DFT results

1. tetragonal LaAsS (I4/mmm): r²SCAN average atomic basin volume of lanthanum from Bader analysis 20.2 Å^3, average atomic basin volume of arsenic from Bader analysis 24.7 Å^3, average atomic basin volume of sulfur from Bader analysis 26.3 Å^3
2. tetragonal Ru4VSi3 (P4/mmm): r²SCAN volume per atom 12.6 Å³/atom
3. Cu (111)–single-layer MoSSe (S side down) interface: r²SCAN+rVV10 energy per unit area to separate the interface into unrelaxed slabs 0.980 J m-2, equilibrium interlayer distance deq 2.33 Å, WF of the contact 5.03 eV, vacuum level with the sheet relative to that without it -0.969 eV
4. rhombohedral VCaO2 (R-3m): G₀W₀@HSE06 spin-conserving Eg^dir (G0W0/HSE06) 3.80 eV, CBM exchange splitting (G0W0, HSE06 starting point) 0.00 eV, G0W0 quasiparticle band gap with an HSE06 starting point 3.71 eV, VBM spin splitting (G0W0, HSE06 starting point) 0.00 eV
5. trigonal InWO4 (P-3m1), ε_biax = -3% in the (10-10) plane: r²SCANh calculated lowest direct band-gap energy E_dir 4.698 eV
6. triclinic Pr5Si2O17Se3F (P-1), Cl on the O site, on the 2i (0.36, 0.67, 0.09) site: r²SCAN with HSE06 band edges (remark: 4f levels left out) (0/1+) defect level above the top of the valence band 2.22 eV, (0/1+) defect level below the bottom of the conduction band 3.36 eV, (1-/0) defect level above the top of the valence band 2.92 eV, (1-/0) defect level below the bottom of the conduction band 2.66 eV
7. tetragonal Bi2Sr4O (I4/mmm): r²SCAN0 volume per atom 31.3 Å³/atom
8. hexagonal Ti2Ta3CN4 (P-6m2): PBEsol+SOC density of states within about 0.2 eV of the Fermi energy 0.543 states/eV per atom, max. atomic spin moment ms 0.200 Bohr magnetons, magnitude of the largest atomic orbital magnetic moment 0.004 Bohr magnetons
9. orthorhombic TiGd2O5: r²SCAN Gd 5d orbital occupancy per atom 1.1, centroid of the occupied Gd 5d PDOS (E_VBM = 0) -2.52 eV, Gd 4f orbital occupancy per atom 7.1, centroid of the occupied Gd 4f PDOS (E_VBM = 0) -2.14 eV, Ti 3d orbital occupancy per atom 2.0, centroid of the occupied Ti 3d PDOS (E_VBM = 0) -3.09 eV
10. hexagonal InRhNd (P-62m): r²SCAN L* (CIELAB colour) 77, CIELAB a* -2, b* coordinate in CIELAB colour space -5, colour coordinate C* (CIELAB) 5
11. Ba2V2Te2O11 (P21/m): r²SCAN ε_inf 3.74, phonon contribution to the static permittivity 12.5, index of refraction 1.93, birefringence Δn 0.139, sub-bandgap reflectance 0.101, electronic polarisability 31.7 Å³ per formula unit
12. rhombohedral CuK5Sb2 (R-3m), temp. 300 K: r²SCAN+rVV10 100 × F_cubic/F_harmonic at classical thermal displacements 29, four-phonon percentage of the total scattering rate of heat-carrying phonons 23, percentage of lattice thermal conductivity from wave-like tunnelling 30
13. TaNbMoAl (P4mm): MACE-MPA-0 (machine-learned potential) lowest Γ-point phonon frequency excluding acoustic modes (imaginary reported as negative) 97.85 1/cm
14. orthorhombic InCo2Lu6 (Immm): r²SCAN calculated electronic band gap 0.00 eV
15. orthorhombic Cu4Er3Ge4 (Immm): r²SCAN (remark: metallic, and in good metals electrons carry most of the heat) bulk/shear modulus ratio 1.45, vl 4.80 km s⁻¹, shear wave velocity 2.88 km s⁻¹, Debye velocity 3.18 km s⁻¹, Debye temp. 368 K, minimal lattice thermal conductivity (k_min) 0.89 W/m-K
16. trigonal Er2O2CN2 (P-3m1), temp. 300 K: r²SCAN lattice thermal conductivity along the a axis 10 W/m-K, κph ∥ b 10 W/m-K, lattice thermal conductivity along [001] 5.3 W/m-K
17. hexagonal Ni4Sb3As (P-6m2): r²SCAN width of the hyperbolic frequency range 0.00 eV, mean imaginary part of the interband dielectric function from 800 to 2500 nm 35
18. triplite-type Cd2PO4F: r²SCAN average electron effective mass 0.42 mₑ
19. wurtzite indium phosphide (P63mc): r²SCAN+rVV10 C11 119 GPa, C12 52.1 GPa, C13 38.6 GPa, C33 138 GPa, C44 27.6 GPa
20. Ag3CuAl4Te8 (P-4): B1WC calculated electronic band gap 2.03 eV
21. In0.125Al0.125Ga0.75As/Al0.0625Ga0.9375As0.1875P0.8125 heterojunction grown on GaAs(001): HSE06+SOC conduction band offset (Al0.0625Ga0.9375As0.1875P0.8125 relative to In0.125Al0.125Ga0.75As) 0.127 eV, valence band offset (In0.125Al0.125Ga0.75As relative to Al0.0625Ga0.9375As0.1875P0.8125) 0.249 eV, calculated band gap of In0.125Al0.125Ga0.75As 1.28 eV, calculated band gap of Al0.0625Ga0.9375As0.1875P0.8125 1.66 eV
22. cubic CuRhZrY (F-43m): r²SCAN reflection dip wavelength λ_dip 450 nm, dip reflectivity R_dip 34 %
23. tetragonal AuPd4Nb5 (P4/mmm): r²SCAN unscreened Drude plasma energy 5.89 eV, smallest principal value of unscreened ħω_p 5.12 eV, first (lowest) plasmon energy 12.14 eV, plasmonic quality factor −ε1/ε2 at 633 nm 0.72, fraction of incident sunlight absorbed by an opaque specimen 32 %, daylight transmittance of a 10 nm film 25 %
24. cubic AlRhPtRu (F-43m), at the lattice parameters of RuPtNiAl: MVS average Fermi velocity 2.272 10⁵ m/s